Calculated properties

NaPb2IrO6 (space group No. 146) was studied in r²SCAN, where its unit cell volume (hexagonal axes) equals 412.5 Å³ and its number of atoms in the cell equals 30.

Within GGA-PBEsol, Ruddlesden-Popper Sr2TiO4 (space group I4/mmm) is found to have a unit cell volume of 188.1 Å³ and a number of atoms in the cell of 14.

α-Sc was studied in PET-OMat-S (machine-learned potential), where its unit cell volume equals 49.33 Å³ and its number of atoms in the cell equals 2.

Within PET-OMat-S (machine-learned potential), ScRuGa5 (space group No. 123) is found to have a unit cell volume of 122.0 Å³ and a number of atoms in the cell of 7.

Within Stillinger-Weber (force field), Zn6Se2TeS3 (space group No. 1) is found to have a unit cell volume of 268.4 Å³ and a number of formula units Z of 1.

Within GGA-PBEsol, W3VCN (space group Imm2) is found to have a unit cell volume (Z = 2) of 139.3 Å³ and a volume per atom of 11.61 Å³.

VMoC (space group No. 156) was studied in r²SCAN, where its unit cell volume (Z = 1) equals 34.86 Å³.

Within GGA-PBEsol, LaAuO3 (space group R-3c) is found to have a unit cell volume (hexagonal axes) of 408.8 Å³ and a number of formula units Z of 6.